{"compound": "BiAsO4", "space_group": "P21/c", "method": "PBE+D4", "unit cell volume [Å³]": 331.0, "number of atoms in the cell": 24}
{"compound": "AuI2", "space_group": "C2/c, #15", "method": "r2SCAN", "volume of the unit cell [Å³]": 1016, "number of formula units Z": 8, "volume per atom [Å³]": 42.35}
{"compound": "ScLiO2", "space_group": "Pnma, #62", "method": "PBEsol", "unit cell volume [Å³]": 184.5, "number of atoms in the cell": 16}
{"compound": "ordered GaAs0.5P0.25Sb0.25", "space_group": "I-4, #82", "method": "AM05", "unit-cell volume (16 atoms) [Å³]": 383.5}
{"compound": "MgLaNi2Ga2", "space_group": "P-3m1", "method": "GAM", "conventional cell volume [Å³]": 112.3, "number of formula units Z": 1}
{"compound": "GeTi5C5Sn", "space_group": "Cm, #8", "method": "PBEsol", "cell volume V [Å³]": 279.9, "number of atoms in the cell": 24, "volume per atom [Å³]": 11.66}
{"compound": "Al2CoRu", "space_group": "I4/mmm, #139", "method": "PW91", "cell volume V (Z = 4) [Å³]": 203.8, "volume per atom [Å³]": 12.74}
{"compound": "B31 NiSi", "method": "PET-OMat-S (machine-learned potential)", "unit-cell volume [Å³]": 96.93, "number of atoms in the cell": 8}
{"compound": "Ti3Li4O8", "space_group": "C2, #5", "method": "r2SCAN", "unit cell volume (30 atoms) [Å³]": 278.7, "volume per atom [Å³]": 9.290}
{"compound": "InMg7", "space_group": "P-6m2, #187", "method": "SCAN", "unit cell volume (Z = 1) [Å³]": 178.0, "volume per atom [Å³]": 22.25}
{"compound": "Rb3SiS3", "space_group": "C2/m", "method": "r2SCAN+rVV10", "unit cell volume [Å³]": 834.7, "number of formula units Z": 4}
{"compound": "Cr3Ti", "space_group": "Immm, #71", "method": "r2SCAN", "cell volume V [Å³]": 99.29, "number of atoms in the cell": 8}
{"compound": "W5SrSi3", "space_group": "Pmma, #51", "method": "r2SCAN", "volume of the conventional unit cell [Å³]": 1284, "number of atoms in the cell": 72}
{"compound": "TaTiGe2Si2", "space_group": "F222, #22", "method": "PBEsol", "unit cell volume (24 atoms) [Å³]": 356.2}
{"compound": "CsGeClF2", "space_group": "P21/m, #11", "method": "r2SCAN+rVV10", "unit cell volume (Z = 2) [Å³]": 249.9, "volume per atom [Å³]": 24.99}
{"compound": "TaAl", "space_group": "P-6m2", "method": "PET-OMat-S (machine-learned potential)", "unit cell volume (Z = 1) [Å³]": 34.47, "volume per atom [Å³]": 17.23}
{"compound": "CaSrBa2", "space_group": "Pmmm, #47", "method": "TM", "cell volume [Å³]": 213.3, "number of formula units Z": 1}
{"compound": "cuprite-type Ag2O", "method": "PBEsol", "unit cell volume (Z = 2) [Å³]": 103.9}
{"compound": "Al3AuRu2", "space_group": "P4/mmm, #123", "method": "r2SCAN", "cell volume [Å³]": 84.13, "number of atoms in the cell": 6}
{"compound": "BiIrTe", "space_group": "Pmn21, #31", "method": "PBEsol", "unit cell volume (6 atoms) [Å³]": 144.9, "volume per atom [Å³]": 24.15}
{"compound": "Ba7CdGa32O56", "space_group": "C2", "method": "r2SCAN", "cell volume V [Å³]": 2834, "number of atoms in the cell": 192}
{"compound": "AlB2-type VB2", "space_group": "P6/mmm", "method": "r2SCAN", "unit cell volume [Å³]": 23.32, "number of formula units Z": 1, "volume per atom [Å³]": 7.773}
{"compound": "MnS", "space_group": "P63/mmc, #194", "method": "r2SCAN", "remark": "not the ground state; doubtful", "cell volume V (Z = 2) [Å³]": 72.06}
{"compound": "Al2NiCo", "space_group": "P4/mmm, #123", "method": "EAM (force field)", "unit cell volume [Å³]": 46.08, "number of formula units Z": 1}
{"compound": "K5V3F14", "space_group": "P4/mnc", "method": "r2SCAN+U", "conventional cell volume (44 atoms) [Å³]": 672.8}
{"compound": "ordered ZnS0.5Se0.25Te0.25", "space_group": "Pm, #6", "method": "Stillinger-Weber (force field)", "volume of the unit cell [Å³]": 183.1, "number of atoms in the cell": 8}
{"compound": "3R-WSe2", "method": "r2SCAN+D3(BJ)", "cell volume (hexagonal axes, Z = 3) [Å³]": 185.2}
{"compound": "In2AlGaAs4", "space_group": "P2/m, #10", "method": "r2SCAN", "unit-cell volume [Å³]": 170.3, "number of formula units Z": 1, "volume per atom [Å³]": 21.28}
{"compound": "Ta3Nb3CN2", "space_group": "P3", "method": "PET-MAD-S 1.6 (machine-learned potential)", "unit-cell volume (9 atoms) [Å³]": 122.1}
{"compound": "Ni4PdCo", "space_group": "F-43m, #216", "method": "r2SCAN", "unit cell volume (24 atoms) [Å³]": 279.8}
{"compound": "VAc3N5", "space_group": "I4/mcm, #140", "method": "r2SCAN", "volume of the conventional unit cell (Z = 4) [Å³]": 593.3, "volume per atom [Å³]": 16.48}
{"compound": "In2GaP3", "space_group": "C2/m", "method": "PET-OMat-S (machine-learned potential)", "cell volume V [Å³]": 505.0, "number of formula units Z": 4}